Computed values

Formula; Symmetry; System; Functional; Remark; Result
La2NiBi4; P-4m2; -; r2SCAN+rVV10; -; "reflectivity at 450 nm 41 %; reflectivity at 550 nm 39 %; reflectivity at 633 nm 43 %; reflectivity at 650 nm 47 %"
NbNi3; Pmmn; -; r2SCAN; -; "λ 0.29; Σλ_ν/λ for the three lowest phonon branches (ν = 1–3) 23 %; critical temperature for superconductivity 0.00 K; anisotropic superconducting transition temperature 0.00 K; phonon-enhanced Sommerfeld coefficient 7.9 mJ/(K² mol of formula units); N(EF) for both spins 0.65 per eV per atom"
Sr2RhCu6Zn; C2/m; -; r2SCAN; -; "width of the energy range where the principal components of Re ε differ in sign 0.00 eV; mean imaginary part of the interband dielectric function from 800 to 2500 nm 35"
Sr7CaN4; R3m, rhombohedral; -; HISS; without LO-TO splitting; highest optical phonon frequency at Γ 444 cm^-1
Na2CaSnBr6; R3, rhombohedral; -; MACE-MPA-0 (machine-learned potential); -; frequency of the lowest Γ-point optical mode (negative values denote imaginary frequencies) 47.25 cm^-1
alpha-calcium nitride; -; -; r2SCAN shifted to the HSE06 gap; -; "optical absorption coefficient for vertical transitions at a wavelength of 589 nm 0.00 per μm; ideal solar cell efficiency for a 0.5 μm thick absorber with direct absorption only 7.8 %"
W2Rh; Fd-3m, cubic; -; HISS; -; "density of states within about 0.2 eV of the Fermi energy 0.397 states/eV per atom; GH 100.5 GPa; isotropic Young's modulus in the Voigt–Reuss–Hill (VRH) scheme 268.5 GPa; elastic constant C11 389.2 GPa; elastic constant C12 214.5 GPa; elastic constant C44 110.3 GPa"
KBCF6; P21/c; -; r2SCAN; -; "shear modulus 8.2 GPa; E 21.3 GPa; Poisson's coefficient ν 0.31; density 2.45 g/cm³; B 18.3 GPa; universal anisotropy index A^U 1.6"
Mn5Si3O12; Ia-3d; -; LDA; -; formation enthalpy -2.2 eV per atom
F-43m BeTe (100) deposited on I-42d ZnSnP2 (100), fit 2; -; -; r2SCAN+rVV10; -; "interfacial work of separation 1.84 J/m²; closest atomic contact across the interface 2.18 angstrom; dipole-induced energy shift at the interface 0.61 eV"
Au3In2Ga; Cmcm, orthorhombic; -; the Boltzmann equation for a metal (r2SCAN, scaled by Ziman's formula, with PBEsol's spin-orbit correction); -; phonon-limited resistivity at 77 K from the Ziman formula (r2SCAN, including any spin-orbit correction) 4.07 μΩ cm
InGa2Te3; C2/m, monoclinic; -; r2SCAN+rVV10; -; "density 5.37 g/cm³; energy above the lowest-energy combination of other phases 2 meV atom⁻¹; energy of cohesion 3.11 eV per atom"
Pt5Au; P4/mmm, tetragonal; -; r2SCAN; -; "shear modulus 45.6 GPa; E 129 GPa; Poisson's coefficient ν 0.41; density 20.7 g/cm³; B 242 GPa"
sulvanite (Cu3VS4); -; Fe_Cu defect; r2SCAN with HSE06 band edges; -; "ε(+/0) − Ev 0.27 eV; Ec − ε(+/0) 1.77 eV; ε(0/−) − Ev 1.87 eV; Ec − ε(0/−) 0.16 eV"
CaAg2RhF8; P2/m, monoclinic; -; r2SCAN; -; "average net Bader charge per Ag atom 1.01 e; average net Bader charge per Ca atom 1.71 e; average net Bader charge per Rh atom 1.76 e; average net Bader charge per F atom -0.68 e"
beta-gallium telluride; -; Br_Te defect; r2SCAN+rVV10 with HSE06 band edges; -; "zero-phonon transition energy for hole capture by the q = -1 defect 0.47 eV; Franck-Condon shift dFC for capture of a hole by a center of charge -1 0.34 eV; ⟨ħω⟩ (h⁺ capture, initial q = -1) 14 meV; classical barrier height Eb for nonradiative h⁺ capture at q = -1 0.01 eV"
SrMg2Cu2; I4/mmm; -; PBEsol; -; bulk modulus 47 GPa
AgSbOSe; P4/nmm, tetragonal; -; r2SCAN; -; "in-plane (ab) electron effective mass 0.18 m₀; effective mass of electrons along the crystallographic c axis 0.28 m₀"
theta-alumina; -; Ga_Al-Vac_Al associate; r2SCAN; "Ga_Al–v_Al(-3) may not be converged; v_Al(-3) may not be converged"; binding energy ((Ga_Al-Vac_Al)^{3-} from Ga_Al^{0} + Vac_Al^{3-}, energy cost of separating the pair) 0.12 eV
Fm-3m TiN (100) deposited on F-43m HfPdSn (100); -; -; r2SCAN+rVV10; this method failed a lab check: work of separation; interfacial work of separation 1.33 J/m²
Cu2(HF)2(HF2)F2; C2/c, monoclinic; -; r2SCAN+U; -; copper site moment 0.42 μ_B
K2RuBr4Cl2; C2/m; -; r2SCAN+rVV10; -; "antiferromagnetic transition temperature 51 K; molecular-field ordering temperature 67 K; ΘCW -67 K; total magnon bandwidth W_mag 18 meV; maximum magnon propagation speed 12 km/s; minimum spin-wave velocity 9.3 km/s"
wurtzite aluminum nitride; P6_3mc, hexagonal; Ga_Al-S_N associate; r2SCAN; -; "lowest energy found relative to the nearest-neighbour configuration for defects 3.08 Å apart in charge state +1 0.12 eV; lowest energy found relative to the nearest-neighbour configuration for defects 3.64 Å apart in charge state +1 0.14 eV; lowest energy found relative to the nearest-neighbour configuration for defects 4.37 Å apart in charge state +1 0.15 eV"
Ge5Si11; P1, triclinic; -; r2SCAN; signs depend on the cell's orientation; "d33 (SHG) -0.92 pm/V; d13 (SHG) -0.90 pm/V; d22 (SHG) 0.65 pm/V; d16 (SHG) -0.63 pm/V; d23 (SHG) -0.37 pm/V; d12 (SHG) -0.35 pm/V"